{"formula": "BaCaPdAl", "sg": "R3m", "xc": "r2SCAN+rVV10", "site-resolved magnetic moment (Ba) [μ_B]": 0.11, "site-resolved magnetic moment (Ca) [μ_B]": 0.03, "site-resolved magnetic moment (Pd) [μ_B]": 0.06, "site-resolved magnetic moment (Al) [μ_B]": 0.04}
{"formula": "ordered Ba0.5Sr3.5CoFe3O12", "sg": "Amm2", "xc": "r2SCAN+U", "site-resolved magnetic moment (Co) [μ_B]": 2.78}
{"formula": "Li2MnV(P2O7)2", "sg": "P1", "xc": "r2SCAN+U", "site-resolved magnetic moment (Mn) [μ_B]": 3.38, "site-resolved magnetic moment (V) [μ_B]": 1.53}
{"formula": "Ti5CoSn3", "sg": "P6_3/mcm", "xc": "r2SCAN", "site-resolved magnetic moment (Co) [μ_B]": 1.68, "site-resolved magnetic moment (Sn) [μ_B]": 0.04}
{"formula": "KSrFeCmO6", "sg": "F-43m", "xc": "r2SCAN+U", "site-resolved magnetic moment (Fe) [μ_B]": 3.65, "site-projected magnetic moment of curium [μ_B]": 4.85, "site-resolved magnetic moment (O) [μ_B]": -0.07}
{"formula": "NiScS2", "sg": "P3m1", "xc": "r2SCAN", "site-resolved magnetic moment (Ni) [μ_B]": 0.66}
{"formula": "MnNiPdPt", "sg": "Pmmm", "xc": "r2SCAN", "site-resolved magnetic moment (Mn) [μ_B]": 3.97, "site-resolved magnetic moment (Ni) [μ_B]": 0.86, "site-resolved magnetic moment (Pd) [μ_B]": 0.32, "site-resolved magnetic moment (Pt) [μ_B]": 0.33}
{"formula": "Rb3Mn4F12", "sg": "Im-3m", "xc": "r2SCAN+U", "site-resolved magnetic moment (Mn) [μ_B]": 4.10, "site-resolved magnetic moment (F) [μ_B]": 0.04}
{"formula": "Na3ThPa2Te6", "sg": "P-1", "xc": "r2SCAN+rVV10", "site-resolved magnetic moment (Th) [μ_B]": 0.36}
{"formula": "K2GdCl5", "sg": "Pnma", "xc": "r2SCAN+rVV10", "site-resolved magnetic moment (Gd) [μ_B]": 6.96}
{"formula": "ordered Sr0.75Ca0.25FeO3", "sg": "Amm2", "xc": "r2SCAN", "site-resolved magnetic moment (Fe) [μ_B]": 3.11}
{"formula": "La3Fe13B2", "sg": "P6/mmm", "xc": "r2SCAN", "site-resolved magnetic moment (B) [μ_B]": -0.21}